First-principles data

SOGGA gives AlCa3O [Pm-3m, cubic] (+1% uniaxial strain along [110]) (remark: doubtful: the k-mesh, or the interpolation on it, may be too coarse; without LO-TO splitting) a highest optical phonon frequency at Γ of 291 cm-1.
r²SCAN gives MgPd3Sb2 [C2/m, monoclinic] a Pd 4d contribution to N(EF) in states per eV per Pd atom of 0.25, a Sb 5s contribution to N(EF) in states per eV per Sb atom of 0.092 and a Sb 5p contribution to N(EF) in states per eV per Sb atom of 0.47.